Compound	Symmetry	Functional	Fermi-level DOS projected onto Y 4d orbitals (per eV per Y atom)	Fermi-level DOS projected onto Pt 5d orbitals (per eV per Pt atom)	Fermi-level DOS projected onto Cu 3d orbitals (per eV per Cu atom)
CuPt5Y6	Immm, no. 71	DFT-r2SCAN	0.62	0.22	0.12